DFT results

We ran r2SCAN meta-GGA on C3Nb2Ta in P4/nmm and found that its density of states within about 0.4 eV of the Fermi level is 0.320 states/eV per atom.
We ran HSE06 + SOC on LaMoN3 in R3c and found that its undoped conductivity over relaxation time (a, 900 K) is 0.00014 ×10¹⁸ per Ω m s and its undoped conductivity over relaxation time (c, 900 K) is 0.00016 ×10¹⁸ per Ω m s.